First-principles data

Formula; Symmetry; Theory; Result
OSSc₂Zr₆; Fm3̄m; DFT-PBEsol; cell volume V (40 atoms) 813.8 Å³
intermetallic Ir₁₂Co₂Ru; I4/m; DFT-r2SCAN; "cell volume V 416.1 Å³; number of atoms in the cell 30"
TlCuTiTe₃ (thallium copper titanium telluride); P2₁/m; PET-OMAD-S (machine-learned potential); "cell volume V 313.5 Å³; number of atoms in the cell 12; volume per atom 26.13 Å³"
CsAlTe₂ (cesium aluminum telluride); C2/c; DFT-HSE06; "cell volume V (16 atoms) 686.2 Å³; volume per atom 42.89 Å³"